Formula, Symmetry, Method, Result
Fr4O5Te, I4, r2SCAN+rVV10, V_zz(Fr) -28.8 ×10²¹ V/m²; η of the EFG at Fr 0.91; V_zz(Te) 5.12 ×10²¹ V/m²; η of the EFG at Te 0.00
PF5, "I4/m, tetragonal", r2SCAN+rVV10, V_zz(P) 11.7 ×10²¹ V/m²; η of the EFG at P 0.00